## HgAg$_2$CaCl$_6$ (space group No. 148)
r2SCAN+rVV10 results
density ρ: 4.47 g/cm^3
signed distance to the hull of all other phases (positive above): 46 meV atom⁻¹
E$_{coh}$: 3.04 eV/atom

## BaIn2Al2 (space group I4/mmm)
r2SCAN results
enthalpy of formation: -0.4 eV/atom

## CaKSb (space group No. 129)
HSE06 results
calculated smallest direct band-gap energy E$_g$,dir: 2.34 eV

## HgTeF6 (space group R3)
r2SCAN+D4 results
mean atomic volume: 15 Å³ per atom

## ScPt2Al (space group Fm-3m)
r2SCAN results
density ρ: 11.98 g/cm^3
E$_{coh}$: 5.93 eV/atom
total density of states (TDOS) at E$_F$: 0.42 per eV per atom

## B3 BeS
PBEsol results
mean atomic volume: 14 Å³ per atom

## YB$_6$ (space group No. 221)
LDA results
enthalpy of formation: -0.4 eV/atom

## MgCdSe$_2$O$_6$ (space group No. 14)
r2SCAN results
magnetization M: 0.0 μB per atom